Calculated properties

[HSE06+SOC] ZrSn2Se4 [Pbam, No. 55], p-type transport: absolute Seebeck coefficient S(T = 900 K) at doping level N = 1e+18 cm⁻³ = 448 μV/K, absolute Seebeck coefficient S(T = 900 K) at doping level N = 1e+19 cm⁻³ = 437 μV/K, absolute Seebeck coefficient S(T = 900 K) at doping level N = 1e+20 cm⁻³ = 250 μV/K, absolute Seebeck coefficient S(T = 900 K) at doping level N = 1e+21 cm⁻³ = 92 μV/K
[r²SCAN+SOC] AgBSe2 [P-1, No. 2], conduction-band electrons: absolute Seebeck coefficient S(T = 900 K) at doping level N = 1e+18 cm⁻³ = -576 μV/K, absolute Seebeck coefficient S(T = 900 K) at doping level N = 1e+19 cm⁻³ = -386 μV/K, absolute Seebeck coefficient S(T = 900 K) at doping level N = 1e+20 cm⁻³ = -202 μV/K, absolute Seebeck coefficient S(T = 900 K) at doping level N = 1e+21 cm⁻³ = -61 μV/K
[r²SCAN+SOC] Ca4Bi2O9 [P-3c1, No. 165], conduction-band electrons: absolute Seebeck coefficient S(T = 900 K) at doping level N = 1e+18 cm⁻³ = -556 μV/K, absolute Seebeck coefficient S(T = 900 K) at doping level N = 1e+19 cm⁻³ = -359 μV/K, absolute Seebeck coefficient S(T = 900 K) at doping level N = 1e+20 cm⁻³ = -173 μV/K, absolute Seebeck coefficient S(T = 900 K) at doping level N = 1e+21 cm⁻³ = -36 μV/K
[r²SCAN+SOC] NaSCN [Pnma], holes: absolute Seebeck coefficient S(T = 900 K) at doping level N = 1e+18 cm⁻³ = 773 μV/K, absolute Seebeck coefficient S(T = 900 K) at doping level N = 1e+19 cm⁻³ = 575 μV/K, absolute Seebeck coefficient S(T = 900 K) at doping level N = 1e+20 cm⁻³ = 377 μV/K, absolute Seebeck coefficient S(T = 900 K) at doping level N = 1e+21 cm⁻³ = 185 μV/K
[r²SCAN+SOC] Rb3TiF7 [P4/mbm, No. 127], p-type transport (remark: The holes are so heavy that they may hop rather than move in bands, which the calculation assumes): absolute Seebeck coefficient S(T = 900 K) at doping level N = 1e+18 cm⁻³ = 873 μV/K, absolute Seebeck coefficient S(T = 900 K) at doping level N = 1e+19 cm⁻³ = 675 μV/K, absolute Seebeck coefficient S(T = 900 K) at doping level N = 1e+20 cm⁻³ = 476 μV/K, absolute Seebeck coefficient S(T = 900 K) at doping level N = 1e+21 cm⁻³ = 276 μV/K
[r²SCAN+SOC] Bi6TiO8(PO4)2 [C2, No. 5], p-type transport (remark: The holes are so heavy that they may hop rather than move in bands, which the calculation assumes): absolute Seebeck coefficient S(T = 900 K) at doping level N = 1e+18 cm⁻³ = 839 μV/K, absolute Seebeck coefficient S(T = 900 K) at doping level N = 1e+19 cm⁻³ = 640 μV/K, absolute Seebeck coefficient S(T = 900 K) at doping level N = 1e+20 cm⁻³ = 442 μV/K, absolute Seebeck coefficient S(T = 900 K) at doping level N = 1e+21 cm⁻³ = 243 μV/K
[r²SCAN+SOC] Ca2MgAs2 [Cmc21], electrons: absolute Seebeck coefficient S(T = 900 K) at doping level N = 1e+18 cm⁻³ = -567 μV/K, absolute Seebeck coefficient S(T = 900 K) at doping level N = 1e+19 cm⁻³ = -371 μV/K, absolute Seebeck coefficient S(T = 900 K) at doping level N = 1e+20 cm⁻³ = -190 μV/K, absolute Seebeck coefficient S(T = 900 K) at doping level N = 1e+21 cm⁻³ = -83 μV/K
[HSE06+SOC] CuSi2P3 [Imm2], electrons: absolute Seebeck coefficient S(T = 900 K) at doping level N = 1e+18 cm⁻³ = -57 μV/K, absolute Seebeck coefficient S(T = 900 K) at doping level N = 1e+19 cm⁻³ = -122 μV/K, absolute Seebeck coefficient S(T = 900 K) at doping level N = 1e+20 cm⁻³ = -224 μV/K, absolute Seebeck coefficient S(T = 900 K) at doping level N = 1e+21 cm⁻³ = -103 μV/K
[r²SCAN+SOC] AgP15 [P-1, No. 2], conduction-band electrons (remark: The undoped crystal's own electrons and holes change the coefficient by 10 μV/K or more up to 10¹⁸ per cm³ at 900 K, and the second set's often at heavier doping and lower temperature too. Those values hang on the gap, and on giving electrons and holes the same relaxation time. r2SCAN usually makes a gap too narrow. HSE06 gives these bands a gap of 1.64 eV): absolute Seebeck coefficient S(T = 900 K) at doping level N = 1e+18 cm⁻³ = -641 μV/K, absolute Seebeck coefficient S(T = 900 K) at doping level N = 1e+19 cm⁻³ = -512 μV/K, absolute Seebeck coefficient S(T = 900 K) at doping level N = 1e+20 cm⁻³ = -319 μV/K, absolute Seebeck coefficient S(T = 900 K) at doping level N = 1e+21 cm⁻³ = -143 μV/K
[HSE06+SOC] K2TiSi6O15 [P-1, No. 2], conduction-band electrons (remark: The electrons are so heavy that they may hop rather than move in bands, which the calculation assumes): absolute Seebeck coefficient S(T = 900 K) at doping level N = 1e+18 cm⁻³ = -821 μV/K, absolute Seebeck coefficient S(T = 900 K) at doping level N = 1e+19 cm⁻³ = -623 μV/K, absolute Seebeck coefficient S(T = 900 K) at doping level N = 1e+20 cm⁻³ = -424 μV/K, absolute Seebeck coefficient S(T = 900 K) at doping level N = 1e+21 cm⁻³ = -224 μV/K
[r²SCAN+SOC] YPtAs [P63/mmc], electrons (remark: The undoped crystal's own electrons and holes change the coefficient by 10 μV/K or more up to 10²¹ per cm³ at 300 K, up to 10²¹ at 600 K and up to 10²¹ at 900 K, and the second set's often at heavier doping and lower temperature too. Those values hang on the overlap, and on giving electrons and holes the same relaxation time. r2SCAN can close a real gap): absolute Seebeck coefficient S(T = 900 K) at doping level N = 1e+18 cm⁻³ = -15 μV/K, absolute Seebeck coefficient S(T = 900 K) at doping level N = 1e+19 cm⁻³ = -15 μV/K, absolute Seebeck coefficient S(T = 900 K) at doping level N = 1e+20 cm⁻³ = -15 μV/K, absolute Seebeck coefficient S(T = 900 K) at doping level N = 1e+21 cm⁻³ = -11 μV/K
[r²SCAN+SOC] Mg2Al2Te2S3 [P-3m1, No. 164], p-type transport: absolute Seebeck coefficient S(T = 900 K) at doping level N = 1e+18 cm⁻³ = 564 μV/K, absolute Seebeck coefficient S(T = 900 K) at doping level N = 1e+19 cm⁻³ = 367 μV/K, absolute Seebeck coefficient S(T = 900 K) at doping level N = 1e+20 cm⁻³ = 182 μV/K, absolute Seebeck coefficient S(T = 900 K) at doping level N = 1e+21 cm⁻³ = 68 μV/K
[r²SCAN+SOC] RbSb2Se4 [P-1, No. 2], p-type transport (remark: The undoped crystal's own electrons and holes change the coefficient by 10 μV/K or more up to 10¹⁸ per cm³ at 900 K, and the second set's often at heavier doping and lower temperature too. Those values hang on the gap, and on giving electrons and holes the same relaxation time. r2SCAN usually makes a gap too narrow. HSE06 gives these bands a gap of 1.56 eV): absolute Seebeck coefficient S(T = 900 K) at doping level N = 1e+18 cm⁻³ = 638 μV/K, absolute Seebeck coefficient S(T = 900 K) at doping level N = 1e+19 cm⁻³ = 469 μV/K, absolute Seebeck coefficient S(T = 900 K) at doping level N = 1e+20 cm⁻³ = 273 μV/K, absolute Seebeck coefficient S(T = 900 K) at doping level N = 1e+21 cm⁻³ = 99 μV/K
[r²SCAN+SOC] HoAl3(BO3)4 [R32], holes (remark: The holes are so heavy that they may hop rather than move in bands, which the calculation assumes): absolute Seebeck coefficient S(T = 900 K) at doping level N = 1e+18 cm⁻³ = 963 μV/K, absolute Seebeck coefficient S(T = 900 K) at doping level N = 1e+19 cm⁻³ = 765 μV/K, absolute Seebeck coefficient S(T = 900 K) at doping level N = 1e+20 cm⁻³ = 567 μV/K, absolute Seebeck coefficient S(T = 900 K) at doping level N = 1e+21 cm⁻³ = 371 μV/K
[r²SCAN+SOC] PdSeO4 [C2/c, No. 15], conduction-band electrons (remark: The undoped crystal's own electrons and holes change the coefficient by 10 μV/K or more up to 10¹⁸ per cm³ at 900 K, and the second set's often at heavier doping and lower temperature too. Those values hang on the gap, and on giving electrons and holes the same relaxation time. r2SCAN usually makes a gap too narrow. HSE06 gives these bands a gap of 3.26 eV): absolute Seebeck coefficient S(T = 900 K) at doping level N = 1e+18 cm⁻³ = -832 μV/K, absolute Seebeck coefficient S(T = 900 K) at doping level N = 1e+19 cm⁻³ = -644 μV/K, absolute Seebeck coefficient S(T = 900 K) at doping level N = 1e+20 cm⁻³ = -446 μV/K, absolute Seebeck coefficient S(T = 900 K) at doping level N = 1e+21 cm⁻³ = -246 μV/K
[HSE06+SOC] ThGeS [I4/mmm], holes: absolute Seebeck coefficient S(T = 900 K) at doping level N = 1e+18 cm⁻³ = 57 μV/K, absolute Seebeck coefficient S(T = 900 K) at doping level N = 1e+19 cm⁻³ = 56 μV/K, absolute Seebeck coefficient S(T = 900 K) at doping level N = 1e+20 cm⁻³ = 54 μV/K